crystal & space group & method & result \\
\hline
CsCl-type DyAl & - & GGA-PBEsol & ρph(300 K) along the most conductive axis 22.02 μΩ·cm; resistivity anisotropy ρ_max/ρ_min 1.00; phonon contribution to the electrical resistivity at 77 K (Ziman formula) 4.26 μΩ·cm; temperature coefficient of resistivity (TCR) due to electron-phonon scattering at 300 K 0.353 % per K; electron mean free time in the Drude model at 300 K 15.4 fs; plasma frequency (PBEsol) 3.80 eV \\
tetragonal FeNi₂ & I4/mmm & GGA-PBEsol & ρph(300 K) along the most conductive axis 2.47 μΩ·cm; mean spin polarisation of the phonon-limited current 81 %; absolute value of the average spin polarisation of the phonon-limited current 81 %; max. current spin polarization P_max over all directions (e–ph scattering only) 91 % \\